Computed values

compound	space group	case	theory	result
Al₂PAs	P3m1, No. 156	at 0.5 GPa	mTASK	calculated direct gap Eg,dir 3.740 eV
YWN3	Pm	+1.2% biaxial strain in the (001) plane	B1WC	calculated direct gap Eg,dir 2.037 eV
Cs₂HfF₆ (caesium hexafluorohafnate)	P3̄m1, No. 164	-	GGA-PBEsol	calculated direct gap Eg,dir 7.388 eV
RuAsTe	P2₁/c, No. 14	[100], [010] shear strain component = +1.8%	DFT-LDA	calculated direct gap Eg,dir 1.206 eV
W2SSe2Te	P3m1	+1.6% biaxial strain in the (0001) plane	HSE06+D3	calculated direct gap Eg,dir 1.039 eV; E_strain 7.470 meV per atom; mean in-plane normal stress in the tension-positive convention 3.654 GPa
CIF3	Cmc21	-	rev-vdW-DF2	calculated direct gap Eg,dir 3.094 eV
GaAl3N2P2	P3m1	+4.5% biaxial strain in the (0001) plane	HSE12s	calculated direct gap Eg,dir 0.452 eV
CaBi₂S₄	R3̄m, No. 166	freestanding sheet, 2-layer-thick film	HSE06+D3	calculated direct gap Eg,dir 2.057 eV
RbScGeCl₆	P312, No. 149	biaxial ε∥ = -1.5%, (101̄0) plane	evGW0@r2SCAN	calculated direct gap Eg,dir 6.458 eV
SnPtSe4	C2/m	-	rev-vdW-DF2	calculated direct gap Eg,dir 0.788 eV
HfTa₂WO₁₀	P4, No. 75	same cell size and shape as HfV₂WO₁₀	HSE	calculated direct gap Eg,dir 3.361 eV
C10H6Cl2N2S2	P-1	at 3 GPa	GW (G0W0@r2SCAN)	calculated direct gap Eg,dir 3.981 eV